CuMgS2 (space group P-4m2) / DFT-LDA / unit-cell volume (Z = 1): 77.40 Å³